When Pt6SnTi (space group No. 139) is calculated with r²SCAN with the coupling to phonons, the Sommerfeld constant γ from r2SCAN is 5.67 mJ/(mol K²).
We ran r²SCAN with the coupling to phonons on HfZr7N8 (space group Fm-3m) and found that its Sommerfeld constant γ from r2SCAN is 22.52 mJ/(mol K²).